compound, space group, case, theory, result
I₆LuNa₃, R3, -, DFT (PBEsol), bulk modulus 15 GPa
Cs2Cu2Cl2IBr, Amm2, +3% uniaxial strain along [001], hybrid DFT (HSE06), calculated band gap 3.26 eV